Simulation summary

C14H8N2Se (space group P21) was studied in r2SCAN+D4, where its atomic volume equals 11 Å^3/atom. Zr4NS5 (space group C2/m) was studied in r2SCAN, where its stiffness matrix element C11 equals 190 GPa, its stiffness matrix element C12 equals 33.8 GPa, its stiffness matrix element C13 equals 26.6 GPa, its stiffness matrix element C22 equals 202 GPa, its stiffness matrix element C23 equals 49.9 GPa and its stiffness matrix element C33 equals 143 GPa. Within r2SCAN with HSE06 band edges, the point defect Be_B in Sr6CaZrB6O18 (space group R-3) is found to have a PL FWHM (300 K, electron capture, initial charge 0) of 0.80 eV. Within r2SCAN, Sr2Ag3In6 (space group P-62m) is found to have a CIELAB lightness L* of 83, an a* of 0.00, a b* value of 3 and a C* (CIELAB color) of 3. SnCuIrRh (space group F-43m) was studied in r2SCAN, where its number of electrons in occupied 5s states per Sn atom equals 1.3, its occupied Sn 5s band center relative to the Fermi level equals -8.79 eV, its number of electrons in occupied 5p states per Sn atom equals 2.7 and its occupied Sn 5p band center relative to the Fermi level equals -4.60 eV. Within HSE12s, LuCaSeS (space group R3m) is found to have a DOS near E_F (about ±0.2 eV) of 0.299 states/eV per atom and a Fermi velocity averaged over the Fermi surface of 7.051 10⁵ m/s. Within HSE06, hole-type charge carriers in PdTmAs (space group Pnma) is found to have a 600 K Seebeck coefficient when doped to 1e+18 carriers per cubic centimeter of -7 μV K⁻¹, a 600 K Seebeck coefficient when doped to 1e+19 carriers per cubic centimeter of 15 μV K⁻¹ and a 600 K Seebeck coefficient when doped to 1e+20 carriers per cubic centimeter of 61 μV K⁻¹. Ni3ZnSi2 (space group P6/mmm) was studied in r2SCAN, where its magnitude of C_Q(Zn) equals 37.8 MHz, its max. NQR freq. (Zn) equals 11.3 MHz, its EFG tensor eigenvalue V_zz for Si equals -6.33 ×10²¹ V/m² and its η_Q(Si) equals 0.00. the Zr2ScN3 (10-13) surface (space group P-3m1) was studied in r2SCAN, where its E_vac − E_F equals 2.3 eV. Within r2SCAN+rVV10, La6GeSe4 (space group Cmcm) is found to have an EFG tensor eigenvalue V_zz for Ge of -7.19 ×10²¹ V/m², a η_Q(Ge) of 0.73, a magnitude of C_Q(Ge) of 34.1 MHz and a max. NQR freq. (Ge) of 5.43 MHz. Within r2SCAN, ZnSrOSe (space group P63mc) is found to have a vibrational free energy at 50 K of 37 meV per atom, a vibrational free energy at 100 K of 33 meV per atom, a vibrational free energy at 200 K of 15 meV per atom, a vibrational free energy at 298 K of -14 meV per atom, a vibrational free energy at 600 K of -143 meV per atom and a vibrational free energy at 1000 K of -373 meV per atom. MgAg2SiTe4 (space group I-42m) was studied in r2SCAN with spin–orbit coupling (remark: The undoped crystal's own electrons and holes change the coefficient by 10 μV/K or more up to 10¹⁸ per cm³ at 900 K, and the second set's often at heavier doping and lower temperature too. Those values hang on the gap, and on giving electrons and holes the same relaxation time. r2SCAN usually makes a gap too narrow. HSE06 gives these bands a gap of 1.22 eV), where its intrinsic conductivity normalised by the relaxation time τ at 600 K equals 0.00074 ×10¹⁸ per Ω m s and its intrinsic conductivity normalised by the relaxation time τ at 900 K equals 0.025 ×10¹⁸ per Ω m s. Within r2SCAN+rVV10, TiSnP2O8 (space group P21/m) is found to have a stiffness matrix element C46 of 1.6 GPa. Li4SrP2 (space group R-3m) (at 300 K) was studied in r2SCAN, where its intragrain lattice thermal conductivity along a for a grain size of 100 nm equals 3.2 W/mK, its κ_L along b in a single 100 nm grain equals 3.2 W/mK and its c-axis lattice thermal conductivity of a single 100 nm grain equals 1.6 W/mK. LaBaSe2 (space group R-3m) was studied in r2SCAN+rVV10, where its EFG tensor eigenvalue V_zz for Ba equals -3.57 ×10²¹ V/m², its η_Q(Ba) equals 0.00, its magnitude of C_Q(Ba) equals 20.4 MHz, its max. NQR freq. (Ba) equals 10.2 MHz, its EFG tensor eigenvalue V_zz for La equals 1.69 ×10²¹ V/m² and its η_Q(La) equals 0.00. Fr5HF4 (space group I4/m) was studied in r2SCAN+rVV10 shifted to the HSE06 gap, where its RI (long-wavelength limit) equals 1.66, its electronic contribution to the dielectric constant equals 2.76, its real refractive index (589 nm) equals 1.69, its optical birefringence (λ → ∞) equals 0.008, its birefringence at 589 nm equals 0.011 and its reciprocal dispersive power equals 38. Within r2SCAN, CoFe2La8 (space group P-1) is found to have a N_5d(E_F) of La in states/(eV·La atom) of 0.75, a N_4f(E_F) of La in states/(eV·La atom) of 0.067, a N_3d(E_F) of Fe in states/(eV·Fe atom) of 0.50 and a N_3d(E_F) of Co in states/(eV·Co atom) of 0.24. Ti3AlC (space group Cmcm) was studied in r2SCAN, where its N_3d(E_F) of Ti in states/(eV·Ti atom) equals 0.96, its N_3p(E_F) of Al in states/(eV·Al atom) equals 0.17 and its N_2p(E_F) of C in states/(eV·C atom) equals 0.054. Th4C3 (space group R-3m) was studied in r2SCAN+D4, where its sliding barrier ΔE_slide equals 5.94 meV/Å^2 and its sliding energy barrier (higher value if there are two interlayer gaps) equals 5.94 meV/Å^2. hexagonal close-packed Rh was studied in SCAN+rVV10, where its calculated band-gap energy equals 0.0 eV. In experiments on Rh (phase not stated), the band gap is 0 eV (a metal, no gap). Ga2ZnPt (space group Cmcm) was studied in r2SCAN, where its absorptive part ε_2 of the interband dielectric function averaged from 800 to 2500 nm equals 37. Ni2Si (space group P4/nmm) was studied in r2SCAN, where its N_3d(E_F) of Ni in states/(eV·Ni atom) equals 0.15 and its N_3p(E_F) of Si in states/(eV·Si atom) equals 0.14. Within HSE06, the point defect Co_Mg in MgCa2O3 (space group P-3m1) is found to have a (+2/+1) charge transition level above the VBM of 0.04 eV, a (+2/+1) charge transition level below the CBM of 5.69 eV, a (+1/0) charge transition level above the VBM of 1.21 eV, a (+1/0) charge transition level below the CBM of 4.52 eV, a (0/-1) charge transition level above the VBM of 4.25 eV and a (0/-1) charge transition level below the CBM of 1.48 eV. Within r2SCAN, Al3Pd2Ba4 (space group C2/m) is found to have a NN Pd–Al separation of 2.55 Å, a NN Ba–Pd separation of 3.30 Å and a NN Ba–Al separation of 3.46 Å.